We ran r2SCAN+U on Bi2MgFeO6 [R3, No. 146] and found that its 6s orbital population per Bi atom (occupied states) is 1.7, its normalized first moment of the occupied Bi 6s projected density of states about the VBM is -8.59 eV, its 6p orbital population per Bi atom (occupied states) is 1.3, its normalized first moment of the occupied Bi 6p projected density of states about the VBM is -4.02 eV, its 3d orbital population per Fe atom (occupied states) is 5.6 and its normalized first moment of the occupied Fe 3d projected density of states about the VBM is -5.82 eV.

We ran r2SCAN meta-GGA on NbMo4Ir5 [P4/mmm, No. 123] and found that its 4d orbital population per Nb atom (occupied states) is 4.2, its occupied Nb 4d band center relative to the Fermi level is -2.59 eV, its 4d orbital population per Mo atom (occupied states) is 5.2, its occupied Mo 4d band center relative to the Fermi level is -3.01 eV, its 5d orbital population per Ir atom (occupied states) is 7.8 and its occupied Ir 5d band center relative to the Fermi level is -3.46 eV.

We ran r2SCAN meta-GGA on Gd2Pd2Cd [P4/mbm] and found that its 4d orbital population per Cd atom (occupied states) is 9.9 and its occupied Cd 4d band center relative to the Fermi level is -8.87 eV.

When LuO(OH) [P2_1/m, No. 11] is calculated with r2SCAN meta-GGA, the 5d orbital population per Lu atom (occupied states) is 1.2, the normalized first moment of the occupied Lu 5d projected density of states about the VBM is -2.77 eV, the 4f orbital population per Lu atom (occupied states) is 14, the normalized first moment of the occupied Lu 4f projected density of states about the VBM is -1.73 eV, the 2p orbital population per O atom (occupied states) is 5.0 and the normalized first moment of the occupied O 2p projected density of states about the VBM is -2.56 eV.

When Ba2NiRhO6 [Fm-3m, No. 225] is calculated with r2SCAN+U, the 2p orbital population per O atom (occupied states) is 5.1 and the normalized first moment of the occupied O 2p projected density of states about the VBM is -2.20 eV.

When Zr12Co5Bi [Immm, No. 71] is calculated with r2SCAN meta-GGA, the 6p orbital population per Bi atom (occupied states) is 3.7 and the occupied Bi 6p band center relative to the Fermi level is -3.69 eV.

We ran r2SCAN+rVV10 on Ba2BiUSe6 [P2_1/c, No. 14] and found that its 5f orbital population per U atom (occupied states) is 2.9, its normalized first moment of the occupied U 5f projected density of states about the VBM is -0.83 eV, its 4p orbital population per Se atom (occupied states) is 4.7 and its normalized first moment of the occupied Se 4p projected density of states about the VBM is -1.75 eV.

When Y7Ga3N2 [Cmmm, No. 65] is calculated with r2SCAN meta-GGA, the 2p orbital population per N atom (occupied states) is 4.1 and the occupied N 2p band center relative to the Fermi level is -3.99 eV.

When V5Mn3 [P4/mmm, No. 123] is calculated with r2SCAN meta-GGA, the 3d orbital population per V atom (occupied states) is 4.0, the occupied V 3d band center relative to the Fermi level is -1.78 eV, the 3d orbital population per Mn atom (occupied states) is 5.9 and the occupied Mn 3d band center relative to the Fermi level is -2.20 eV.

When C4H7O2N [P2_1, No. 4] is calculated with r2SCAN+rVV10, the 2p orbital population per C atom (occupied states) is 2.6, the normalized first moment of the occupied C 2p projected density of states about the VBM is -4.67 eV, the 1s orbital population per H atom (occupied states) is 0.6, the normalized first moment of the occupied H 1s projected density of states about the VBM is -5.45 eV, the 2p orbital population per O atom (occupied states) is 4.7 and the normalized first moment of the occupied O 2p projected density of states about the VBM is -2.39 eV.

We ran r2SCAN+rVV10 on C5H5NO2 [P212121] and found that its 2p orbital population per C atom (occupied states) is 2.6, its normalized first moment of the occupied C 2p projected density of states about the VBM is -5.18 eV, its 1s orbital population per H atom (occupied states) is 0.6, its normalized first moment of the occupied H 1s projected density of states about the VBM is -6.66 eV, its 2p orbital population per O atom (occupied states) is 4.7 and its normalized first moment of the occupied O 2p projected density of states about the VBM is -3.90 eV.

We ran r2SCAN meta-GGA on La2Mg16Bi [R3m, No. 160] and found that its 5d orbital population per La atom (occupied states) is 3.0, its occupied La 5d band center relative to the Fermi level is -1.39 eV, its 4f orbital population per La atom (occupied states) is 0.1, its occupied La 4f band center relative to the Fermi level is -0.84 eV, its 6s orbital population per Bi atom (occupied states) is 1.9 and its occupied Bi 6s band center relative to the Fermi level is -11.42 eV.